First-principles data

compound & space group & system & theory & remark & result \\
\hline
rhombohedral scandium molybdenum oxide ScMoO$_2$ & R$\bar{3}$m & (11$\bar{2}$0) facet, thickness t = 6.0 Å & r2SCAN+rVV10 & - & theoretical E$_g$ 0.0 eV \\
monoclinic GaTlSe$_2$ & - & - & PBE+D3 & D3 may have made this false; it relaxed far from the starting structure & formation energy -0.6 eV/atom \\
trigonal AlSrSiH & P3m1 & - & r²SCAN & - & E_above_hull 0.0 meV atom⁻¹; energy of cohesion 3.62 eV/atom; density ρ 3.12 g/cc \\
tetragonal lanthanum copper fluoride LaCu$_2$F$_8$ & I422 & - & GGA-PBEsol & - & length of lattice vector a 5.512 Å; unit-cell parameter c 10.60 Å \\